CaInSc [P6$_3$/mmc] | r²SCAN | partial DOS of Ca 3d states at E$_F$ per eV and Ca atom: 0.13 | partial DOS of Sc 3d states at E$_F$ per eV and Sc atom: 0.23 | partial DOS of In 5s states at E$_F$ per eV and In atom: 0.002 | partial DOS of In 5p states at E$_F$ per eV and In atom: 0.058
gadolinium aluminum garnet (Gd$_3$Al$_5$O$_{12}$) | r²SCAN | shear modulus of elasticity: 109 GPa | tensile modulus: 273 GPa
Ag$_3$MgZn$_3$ [P6$_3$/m] | r²SCAN (remark: metallic, and in good metals electrons carry most of the heat) | Pugh ratio (K/G): 3.62 | speed of longitudinal sound waves: 3.95 km s⁻¹ | transverse acoustic velocity: 1.78 km s⁻¹ | average elastic wave velocity v$_m$: 2.00 km s⁻¹ | Debye temperature: 237 K | theoretical minimum κ$_L$: 0.66 W/mK
GeH3Cl [Cmc21], at 1 GPa | rev-vdW-DF2 | average electron effective mass: 0.50 mₑ
tungstia [Pnma] | r²SCAN | average electron effective mass: 0.32 mₑ; vs experiment: WO3 (P21/c): electron mass 0.9 m_e (298 K, approximate value)
MgCdSi2As4 [I-4] | HSE06 with spin–orbit coupling | undoped a-axis Seebeck coefficient at 900 K: -412 μV K⁻¹
X2-Lu2SiO5 [C2/c], As on Si's site | r2SCAN with HSE06 band edges | photoluminescence linewidth at 300 K for recombination of a valence-band hole with the defect in charge state -1: 0.74 eV
Ca$_2$N$_3$W [P$\bar{1}$] | r²SCAN | mean polar LO phonon energy: 45 meV
Na$_2$C$_2$O$_4$N$_8$·3H$_2$O [C2] | r²SCAN | Na phonon band center: 181 cm⁻¹ | C phonon band center: 905 cm⁻¹ | O phonon band center: 421 cm⁻¹ | N phonon band center: 741 cm⁻¹ | H phonon band center: 1696 cm⁻¹
Ag$_3$F$_7$V [Cm] | GGA-PBEsol | heat of formation: -1.76 eV atom⁻¹
O$_2$SrTa [C2/m] | GGA-PBEsol (remark: doubtful: it relaxed to a cell whose proportions differ from the given one's by over 8%) | near-Fermi-level density of states (DOS, window half-width ≈ 0.2 eV): 0.494 states/eV per atom | mean Fermi velocity ⟨v$_F$⟩: 4.702 10⁵ m/s
HfS$_4$Sc$_2$ [Cmmm] | r²SCAN | mean net atomic charge of Sc from Bader analysis: 1.73 e | mean net atomic charge of Hf from Bader analysis: 2.05 e | mean net atomic charge of S from Bader analysis: -1.38 e
ClPbSe [C2/m] | r2SCAN+rVV10 shifted to the HSE06 gap | calculated optical absorption onset relative to E$_g$: 0.06 eV | direct absorption edge (α = 10 μm⁻¹): 2.45 eV | direct-transition absorption coefficient α(589 nm): 4.5 per μm | photovoltaic efficiency limit of a 0.5 μm film from direct optical transitions: 25.6 %
C13H14N2O5S [P-1] | r2SCAN+rVV10 | electron effective mass along an axis tilted 14 degrees from [101]: 6.7 mₑ | conduction-band effective mass at 8° to the b direction: 42 mₑ
Zn3Sb4O6F6 [I-43m] | r²SCAN | nearest-neighbour Sb–O distance: 1.99 Å | nearest-neighbour Zn–F distance: 2.04 Å
Bi4SnTe7 [P-3m1], (10-13) surface | r2SCAN+rVV10 | γ$_{surf}$: 0.44 J m⁻²
In2Ga2AsP2Sb [P2] | GGA-PBEsol | min. optical phonon freq. at Γ (imag. as negative): 51.57 cm⁻¹
yttrium orthoscandate [Pnma] | Boltzmann equation in the hybrid HSE06 | coherence fraction κ$_C$/κ$_L$ at 300 K (HSE06, BTE): 19.00 % | HSE06 Boltzmann-transport lattice thermal conductivity anisotropy (highest/lowest direction) at 300 K: 1.17 | lowest directional lattice thermal conductivity at 300 K from the Boltzmann transport equation with HSE06: 3.04 W/mK | HSE06-BTE average phonon linewidth normalized by frequency at 300 K: 3.80 % | HSE06 lattice thermal conductivity κ$_{lat}$ at 300 K, averaged over x, y and z: 3.26 W/mK; vs experiment: YScO3 (cubic sesquioxide, Ia-3): thermal conductivity 4.1 W/(m K) (single crystal, undoped)
Na2Mg(CO3)2 [R-3] | r²SCAN | shear modulus of elasticity: 41 GPa | tensile modulus: 105 GPa
B$_2$Co$_7$La$_3$ [C2/m] | r²SCAN | second-order elastic constant C$_{44}$: 30.1 GPa | second-order elastic constant C$_{55}$: 39.7 GPa | second-order elastic constant C$_{66}$: 47.7 GPa | second-order elastic constant C$_{15}$: 2.4 GPa | second-order elastic constant C$_{25}$: 12.9 GPa | second-order elastic constant C$_{35}$: 6.7 GPa
PtGe2 [Fm-3m] | MACE-MPA-0 (machine-learned potential) | Hill shear modulus: 29.26 GPa | Young's modulus E in the Hill approximation: 81.14 GPa | elastic stiffness constant C$_{11}$: 158.6 GPa | elastic stiffness constant C$_{12}$: 99.74 GPa | elastic stiffness constant C$_{44}$: 29.14 GPa | Hill-averaged Poisson ratio: 0.387
C$_9$H$_{10}$O$_4$ [P1] | r2SCAN+rVV10 | second-order elastic constant C$_{11}$: 22.9 GPa | second-order elastic constant C$_{12}$: 12.3 GPa | second-order elastic constant C$_{13}$: 27.3 GPa | second-order elastic constant C$_{22}$: 25.8 GPa | second-order elastic constant C$_{23}$: 11.9 GPa | second-order elastic constant C$_{33}$: 50.6 GPa
Co$_3$Ge$_2$Sc [P6/mmm] | r²SCAN | calculated band-gap energy: 0.00 eV
CuHfInS$_4$ [Imma], conduction electrons | HSE06 with spin–orbit coupling | S (300 K, doping 1e+18 cm⁻³): -375 μV K⁻¹ | S (300 K, doping 1e+19 cm⁻³): -188 μV K⁻¹ | S (300 K, doping 1e+20 cm⁻³): -62 μV K⁻¹ | S (300 K, doping 1e+21 cm⁻³): -26 μV K⁻¹
Ba$_3$S$_2$Se [Immm], conduction electrons | HSE06 with spin–orbit coupling | S (600 K, doping 1e+18 cm⁻³): -588 μV K⁻¹ | S (600 K, doping 1e+19 cm⁻³): -390 μV K⁻¹ | S (600 K, doping 1e+20 cm⁻³): -200 μV K⁻¹ | S (600 K, doping 1e+21 cm⁻³): -62 μV K⁻¹
ordered CdSe$_{0.5}$S$_{0.5}$ [P3m1], F$_{\mathrm{Se}}$, growth conditions giving the lowest defect formation energy | r2SCAN+rVV10 with HSE06 band edges | formation energy at the VBM for charge state +1: -0.29 eV | formation energy at the VBM for charge state -1: 2.88 eV
cubic InSb(110) covered by hexagonal Ti$_2$GaN(10$\bar{1}$0) | r2SCAN+rVV10 (remark: this method failed a lab check: work of separation) | work per unit area to separate the interface into two free surfaces: 1.04 J m⁻²
high-temperature germanium disulphide | HSE (remark: it relaxed far from the starting structure) | calculated E$_g$^dir: 3.52 eV
Sr10As4O3 [I4/mmm] | r2SCAN+rVV10 | nearest-neighbour Sr–O distance: 2.47 Å | nearest-neighbour Sr–As distance: 3.08 Å
HfGeO4 [I41/a], +2.4% biaxial strain in the (001) plane, other dimensions held | AM05 | ΔE vs. the undeformed cell: 20.94 meV per atom | mean biaxial stress (tension positive): 12.85 GPa
Cu$_3$SbTe$_4$ [I$\bar{4}$2m] | LDA | near-Fermi-level density of states (DOS, window half-width ≈ 0.2 eV): 0.364 states/eV per atom
Ca2Au3ZnSn4 [P-4m2] | r²SCAN | L* (CIELAB colour): 78 | a* coordinate in CIELAB color space: -1 | CIELAB b*: -1 | chroma C*: 2